Simulation summary

Calculations on Sn2Se (P63/mmc) with HSE06 hybrid DFT yield a unit cell volume of 157.3 Å³ and a number of formula units Z of 2.

Calculations on Sr2AgO2I (R-3m) with SOGGA yield a unit cell volume (hexagonal axes) of 432.0 Å³ and a number of formula units Z of 3.

With MACE-MPA-0 (machine-learned potential), we obtain for ZrTiO4 (zirconium titanate) (I41/a) a unit cell volume of 269.0 Å³ and a number of atoms in the cell of 24.

Calculations on Heusler Ni2TiAl with DFT (PBE) yield a unit cell volume of 205.3 Å³ and a number of atoms in the cell of 16.

Calculations on Cu2GaAlTe2Se2 (C2) with DFT (PBEsol) yield a unit cell volume of 384.4 Å³ and a number of formula units Z of 2.

Calculations on Na3Tl2InO6 (C2/m) with r2SCAN meta-GGA yield a unit cell volume of 313.9 Å³ and a number of atoms in the cell of 24.

With r2SCAN meta-GGA, we obtain for Co2Ni4Cu (I4/mmm) a unit cell volume of 149.4 Å³ and a number of formula units Z of 2.

Calculations on MnBe2Sb (P3m1) with r2SCAN+rVV10 yield a unit cell volume (Z = 2) of 127.8 Å³.

Calculations on VCu (P21/m) with vdW-DF yield a unit cell volume (4 atoms) of 52.85 Å³.

With rVV10, we obtain for C6H6FNO (P21) a unit cell volume of 305.1 Å³ and a number of atoms in the cell of 30.

Calculations on Cu4O3(O2) (C2/c) with r2SCAN+U yield a unit cell volume of 365.4 Å³ and a number of formula units Z of 4.

Calculations on ZrSi4CGe4 (R3m) with rev-vdW-DF2 yield a unit cell volume (hexagonal axes, Z = 3) of 589.0 Å³.

With MACE-MPA-0 (machine-learned potential), we obtain for Ni2GeSi (Pmc21) a unit cell volume of 102.9 Å³ and a number of formula units Z of 2.

With r2SCAN+U, we obtain for NaGdTiO4 (Pbcm) a unit cell volume of 354.8 Å³ and a number of formula units Z of 4.

Calculations on LaAu4ZnIn (I-4m2) with DFT (PBEsol) yield a unit cell volume of 273.0 Å³, a number of atoms in the cell of 14 and a volume per atom of 19.50 Å³.

Calculations on ZnSiTe3 (C2221) with r2SCAN+rVV10 yield a unit cell volume (Z = 4) of 612.4 Å³ and a volume per atom of 30.62 Å³.

With r2SCAN meta-GGA, we obtain for Rb2O2 (rubidium peroxide) (Immm) a unit cell volume of 176.8 Å³, a number of atoms in the cell of 8 and a volume per atom of 22.10 Å³.

Calculations on Ag2In (Pnma) with r2SCAN meta-GGA yield a unit cell volume (Z = 4) of 226.4 Å³ and a volume per atom of 18.86 Å³.

Calculations on PbHgTe2 (R3m) with PBE+D3(BJ) yield a unit cell volume (hexagonal axes) of 450.6 Å³ and a number of atoms in the cell of 12.

Calculations on LaTaAsO (P4/nmm) with r2SCAN meta-GGA yield a unit cell volume (8 atoms) of 155.8 Å³ and a volume per atom of 19.48 Å³.

With r2SCAN meta-GGA, we obtain for Mn8Ge (Fmmm) a unit cell volume (36 atoms) of 531.7 Å³ and a volume per atom of 14.77 Å³.

With PET-OMat-S (machine-learned potential), we obtain for Ba2HoTaO6 (Fm-3m) a unit cell volume (40 atoms) of 617.2 Å³ and a volume per atom of 15.43 Å³.

With DFT-LDA, we obtain for Zn3S2Te (Imm2) a unit cell volume of 255.5 Å³ and a number of atoms in the cell of 12.

With HSE06 hybrid DFT, we obtain for Ca2LaInSe2S2 (P2/m) a unit cell volume (Z = 1) of 217.0 Å³ and a volume per atom of 27.12 Å³.